Simulation summary

When tetragonal Y2TaNbO8 [#82] (periodic 1/1 multilayer) is calculated with r2SCAN meta-GGA, the median photon energy hν for optical transitions is 8.896 eV.

When monoclinic CuGaTeS [#9] is calculated with DFT (PBEsol), the median photon energy hν for optical transitions is 3.547 eV and the formation energy referenced to the I-42d phases of CuGaTe2 and CuGaS2 is 32.91 meV per atom.